Compound & Symmetry & Method & Remark & Result \\
\hline
trigonal CaZn₂As₂ & P3̄m1 & G0W0@HSE06 with spin-orbit coupling & - & signed inversion gap at the G0W0 level (negative when bands are inverted) 1.58 eV; class margin from G₀W₀ quasiparticle energies 1.58 eV \\
trigonal Co₂AlSi₂ & P3̄m1 & LDA & - & mean density of states in a window of roughly ±0.2 eV centred on E_F 0.290 states/eV per atom \\
monoclinic Na₂YSbTe₄ & P2/m & r²SCAN+rVV10 & - & electron density-of-states effective mass 0.32 m_e; 300 K effective density of conduction-band states N_C 4.4e+18 cm^-3; energy separation to the next conduction band 0.70 eV; hole mass 0.36 m_e; valence-band density-of-states effective mass 0.46 m_e; effective DOS N_v (T = 300 K) 7.8e+18 cm^-3 \\
tetragonal CaPd₂Ge₂ & I4/mmm & r2SCAN & - & density ρ 7.04 g/cm³; ΔE vs. competing phases -26 meV atom⁻¹; cohesive energy per atom 4.34 eV/atom; density of states at the Fermi energy 0.50 per eV per atom \\
orthorhombic GeSb₂Te₄ & Pbam & r²SCAN+rVV10 & - & Ge-projected mean phonon frequency 114 cm^-1; Sb-projected mean phonon frequency 99 cm^-1; Te-projected mean phonon frequency 89 cm^-1 \\
CaS(100) [Fm3̄m]/CaCN₂(011̄2) [R3̄m] interface & - & r²SCAN+rVV10 with HSE06 band edges & - & hole barrier from CaS into CaCN₂ 0.490 eV; electron barrier from CaCN₂ into CaS -0.968 eV \\
a-Si₀.₉Al₀.₁O₁.₁₉N₀.₅₁–GaN interface & - & r2SCAN & a learned potential made the glass & dielectric film density 2.425 g/cm³; high-frequency dielectric constant of the insulator 2.589 \\
trigonal NaLiHgF₆ & P312 & LDA & - & V/N 12 Å³ per atom \\
trigonal Cs₃SrZn₂F₉ & P3̄m1 & r2SCAN & - & magnitude of the Zn quadrupole coupling constant 0.998 MHz; highest-frequency Zn NQR line 0.299 MHz \\
cubic ZrCu₅ & F4̄3m & r2SCAN & without LO-TO splitting & top zone-centre optical mode 355 cm^-1 \\
orthorhombic WRuB & Pnma & r2SCAN & - & electronic density of states at the Fermi level N(E_F) 0.43 per eV per atom \\
Ca5YMg4 & Pmmm & r2SCAN & - & mean Bader effective charge Q_B of Ca 1.17 e; mean Bader effective charge Q_B of Y -0.90 e; mean Bader effective charge Q_B of Mg -1.24 e \\